DFT results

wolframite-type MgMoO4 in P2/c, (010) surface; r²SCAN; surface formation energy: 0.58 J m-2
TiNb2C2 in C2/c, (11-1) surface; r²SCAN; surface formation energy: 2.32 J m-2
ScRh6Ge4 in P-6m2, (10-10) surface; r²SCAN; surface formation energy: 1.85 J m-2
BiCd4O(BO3)3 in Cm, (20-1) slab; r²SCAN; surface formation energy: 0.55 J m-2
beta-iron monoboride, (001) slab, outermost layer FeB, subsurface FeB; r²SCAN; surface formation energy: 2.73 J m-2
scandium titanium oxide Sc6Ti2O13 in Amm2, (011) slab; r²SCAN; surface formation energy: 0.91 J m-2
FeCo3Pd3 in Imm2, (010) surface, 7.1 Å film; EAM (force field); surface formation energy: 1.81 J m-2
Bi2Ge2Se5 in P-3m1, (0001) slab; r²SCAN; surface formation energy: 0.04 J m-2